With r2SCAN meta-GGA, we obtain for intermetallic TaRhPt2 (space group P4/mmm) an absorption of a small sphere in water (400 to 700 nm) of 6.2 μm²/μm³ and an absorption of a small sphere in water (700 to 1350 nm) of 3.0 μm²/μm³.